NaLiTa2O6 in R3, rhombohedral was studied in DFT-PBEsol, where its unit cell volume (hexagonal axes) equals 339.6 Å³, its number of formula units Z equals 3 and its volume per atom equals 11.32 Å³.

Within r2SCAN+SOC, Ta3In in P4/mmm, tetragonal is found to have a unit cell volume of 74.76 Å³, a number of formula units Z of 1 and a volume per atom of 18.69 Å³.

Ni3Al2 in P4/mmm, tetragonal was studied in DFT (r2SCAN), where its unit cell volume (10 atoms) equals 114.7 Å³.

Sc3Ga3Al2O12 in Ia-3d was studied in DFT-PBEsol, where its unit cell volume equals 1648 Å³ and its number of formula units Z equals 8.

Within DFT (r2SCAN), BeCu2PbSe4 in Fmm2 is found to have a unit cell volume (32 atoms) of 713.5 Å³ and a volume per atom of 22.30 Å³.

Within DFT (r2SCAN), Hf2Os3Ge in R-3m, rhombohedral is found to have a unit cell volume (hexagonal axes) of 295.6 Å³, a number of atoms in the cell of 18 and a volume per atom of 16.42 Å³.

Within DFT (r2SCAN), PrNi2Pt3 in P6/mmm is found to have a unit cell volume (6 atoms) of 99.78 Å³ and a volume per atom of 16.63 Å³.

Within r2SCAN+D3(BJ), La3Ru2Ge3 in C2/m, monoclinic is found to have a unit cell volume of 369.9 Å³ and a number of atoms in the cell of 16.

sulfur in C2221, orthorhombic was studied in rev-vdW-DF2, where its unit cell volume (8 atoms) equals 192.9 Å³.

RuBC in P-6m2, hexagonal was studied in DFT-PBE, where its unit cell volume (3 atoms) equals 27.03 Å³.

Ba2Cu2CmNbO8 in P4/mmm, tetragonal was studied in r2SCAN+U, where its unit cell volume equals 187.7 Å³, its number of atoms in the cell equals 14 and its volume per atom equals 13.41 Å³.

HfMoN2 in C2/m was studied in DFT-PBEsol, where its unit cell volume equals 257.6 Å³ and its number of atoms in the cell equals 24.

Within HSE06+D3, NbReO4Cl4 in Cm, monoclinic is found to have a unit cell volume (20 atoms) of 410.0 Å³ and a volume per atom of 20.50 Å³.

LaSc2Mg in P4mm, tetragonal was studied in DFT (r2SCAN), where its unit cell volume equals 111.0 Å³ and its number of atoms in the cell equals 4.

Cs3H2F in Fmmm was studied in hybrid DFT (HSE06), where its unit cell volume equals 737.3 Å³ and its number of atoms in the cell equals 24.

Within CHGNet 0.3.0 (machine-learned potential), chromium tantalate in I41md, tetragonal is found to have a unit cell volume (24 atoms) of 271.6 Å³ and a volume per atom of 11.32 Å³.